{"formula": "Ba₂NO₃Pa", "sg": "No. 71", "xc": "r2SCAN meta-GGA", "effective electron mass in the a direction [m_0]": 0.51, "electron effective mass along the b axis [m_0]": 0.58, "electron effective mass along c [m_0]": 0.72}
{"formula": "CaO₃Pd", "sg": "No. 74", "xc": "r2SCAN meta-GGA", "electron effective mass along c [m_0]": 0.96, "effective electron mass in the a direction [m_0]": 1.6, "electron effective mass along the b axis [m_0]": 1.8}